Computed values

Formula; Symmetry; System; Method; Result
AgGaTe2; I-42d; -0.5% uniaxial strain along [110]; r2SCAN; mean electron effective mass 0.08 electron masses
ZrTiSi2Se2; P4mm, No. 99; -; r2SCAN; volume 18.1 Å³ per atom
Cs2MgH2F2; I4/mmm, No. 139; -; HSE06; volume 19.2 Å³ per atom
Ba2LuAg5S6; C2/m; -; HSE06; theoretical band gap 2.30 eV